According to r2SCAN+U, BiFeCr2O8 [C2/m, no. 12] has a single-crystal elastic constant C11 of 355 GPa, a single-crystal elastic constant C12 of 1.8 GPa, a single-crystal elastic constant C13 of 119 GPa, a single-crystal elastic constant C22 of 416 GPa, a single-crystal elastic constant C23 of 172 GPa and a single-crystal elastic constant C33 of 412 GPa.